Simulation summary

formula  symmetry  system  functional  remark  E_form [eV per atom]
BSF  No. 186  -  HSE06+D3  -  -1.6
Ba2Ag5BiSe3S3  No. 8  -  r2SCAN meta-GGA  -  -0.9
BaPtAgBi2  P4/nmm  -  r²SCAN+rVV10  -  -0.6
BaV2O5(SeO3)  No. 62  -  B3LYP  -  -2.3
ordered Zr0.5Ti0.5Si  No. 31  -  r²SCAN+rVV10  -  -0.9
Na2LiRhCl6  R3  -  optB88-vdW  doubtful: it includes the strain energy of another functional's geometry  -1.6
CaTiAs2  R3m  -  r2SCAN meta-GGA  -  -1.1
Pt2Cu3Au3  P2/m  P2/m order with 67% unlike pairs  TM  doubtful: it includes the strain energy of another functional's geometry  -0.1
Li2HgSiS3Se  Cm  Cm order with 50% unlike pairs  DFT (PBEsol)  -  -0.8
Y12Mn5C15  P-62m  -  r2SCAN meta-GGA  -  -0.4
BeAsBr  No. 63  -  r²SCAN+rVV10  -  -0.7
Sc2RhGa3  P63/mmc  -  r2SCAN meta-GGA  -  -0.8
RbAgO2  No. 15  -  MACE-MPA-0+D3(BJ) (machine-learned potential)  doubtful: it relaxed to a cell whose proportions differ from the given one's by over 8%  -0.8
Cu16ZnGeB14Se32  I-4  no spin  r²SCANh  -  -0.2
La3SnN2  I4/mmm  -  WC  doubtful: it includes the strain energy of another functional's geometry  -1.3
BaMgTe2  No. 62  -  DFT (PBEsol)  -  -1.3